Computed values

| Compound | Symmetry | Functional | Result |
|---|---|---|---|
| LiClO₄ (lithium perchlorate) | Pnma | PBE | cell volume (24 atoms) 307.4 Å³ |
| Sr₂TaSnO₆ | P4/mmm | r2SCAN | cell volume 136.2 Å³; number of formula units Z 1 |